Calculated properties

Within r²SCAN, Al₂Co₂Ta (Fmmm, #69) is found to have a unit cell volume (20 atoms) of 270.4 Å³. Zn₃CdAu₆ (P2₁/m, #11) was studied in r²SCAN, where its unit cell volume equals 333.0 Å³, its number of formula units Z equals 2 and its volume per atom equals 16.65 Å³. TcNiCl₆ (Fm3̄m, #225) was studied in r2SCAN+rVV10, where its volume of the unit cell equals 847.7 Å³ and its number of formula units Z equals 4. Within r²SCAN, OsRuTe₄ (P2₁/c, #14) is found to have a volume of the conventional unit cell (Z = 2) of 267.4 Å³. GaAlNi₂ (P4/mmm, #123) was studied in HSE, where its conventional cell volume equals 47.50 Å³, its number of formula units Z equals 1 and its volume per atom equals 11.87 Å³. BaAg2SiS3Se (P1) was studied in HSE (remark: doubtful), where its unit cell volume (Z = 1) equals 192.6 Å³. Within PET-MAD-S 1.6 (machine-learned potential), BiIn₅ (R32, #155) is found to have a unit cell volume (hexagonal axes) of 492.9 Å³ and a number of atoms in the cell of 18. Within r²SCAN, Sc2Zn2O5 (P-3m1) is found to have a unit cell volume (9 atoms) of 104.2 Å³. FeZnO2 (P-6m2) was studied in vdW-DF-cx (remark: not the ground state), where its unit cell volume equals 45.62 Å³ and its number of atoms in the cell equals 4. Ga₂ZnO₄ spinel was studied in vdW-DF3-opt2, where its unit cell volume (Z = 8) equals 590.8 Å³. Within GGA-PBEsol, Al₂VTi (I4/mmm, #139) is found to have a volume of the conventional unit cell (Z = 2) of 118.3 Å³. Within PET-MAD-S 1.6 (machine-learned potential), Al₂BAs₃ (Imm2, #44) is found to have a volume of the conventional unit cell (Z = 2) of 234.9 Å³ and a volume per atom of 19.58 Å³. Y₂Mg₄Ca₃ (P3̄m1, #164) was studied in r²SCAN, where its unit cell volume (Z = 1) equals 276.3 Å³. Pd₅Eu (P6/mmm, #191) was studied in PET-OMat-S (machine-learned potential), where its unit-cell volume (6 atoms) equals 112.2 Å³. PbZr₂Si (Pmn2₁, #31) was studied in GGA-PBE, where its unit cell volume equals 172.4 Å³, its number of formula units Z equals 2 and its volume per atom equals 21.55 Å³. Within r2SCAN+rVV10, NiCo₂Te₆ (P3̄1m, #162) is found to have a unit-cell volume (9 atoms) of 203.5 Å³.